Simulation summary

## LaNi2Au3 (Imm2, #44)
DFT-r2SCAN results
D(EF) with spin-orbit interaction: 0.25 per eV per atom

## YHBrI (P63mc, #186), +2% strain along the [0001] axis, no transverse cell relaxation
rVV10 results
remark: without LO-TO splitting
highest optical phonon frequency at Γ: 979 cm^-1

## Ba3CrS5 (P63/mcm, #193)
DFT-r2SCAN results
electronic DOS at the Fermi energy: 0.066 per eV per atom

## Fe4PtPd (F-43m, #216), [001] axis strained uniaxially by +1%
r²SCAN+rVV10 results
DOS near EF (about ±0.2 eV): 0.481 states/eV per atom
spin polarization P close to the Fermi level: -53.20 %
largest on-site spin moment: 2.848 μ_B
strain energy: 0.648 meV atom⁻¹
uniaxial normal stress (compression negative): 1.642 GPa